Calculated properties

Calculations on Se5Sn6 (C2/m) with r2SCAN yield a unit cell volume (Z = 2) of 604.5 Å³.

Calculations on YFeRuB2 (Fdd2) with r2SCAN yield a unit cell volume (Z = 8) of 534.0 Å³ and a volume per atom of 13.35 Å³.

Calculations on BaSrZn2 (R3m) with HSEsol yield a unit cell volume (hexagonal axes) of 438.8 Å³ and a number of formula units Z of 3.

Calculations on CuMg2InSe4 (Pmn21) with r2SCAN yield a unit cell volume (16 atoms) of 407.5 Å³.

With optB86b-vdW, we obtain for Cu2GeI4 (C2/m) a unit cell volume of 426.0 Å³ and a number of formula units Z of 2.

Calculations on rocksalt GaTe with PBEsol+SOC yield a unit cell volume of 196.1 Å³, a number of formula units Z of 4 and a volume per atom of 24.51 Å³.

Calculations on MgPb3Se5Sn (R3m) with PET-OMAD-S (machine-learned potential) yield a unit cell volume (hexagonal axes, 30 atoms) of 790.6 Å³.

With optB88-vdW, we obtain for GeLi2MgSSe3 (P1) a unit cell volume (Z = 1) of 193.5 Å³.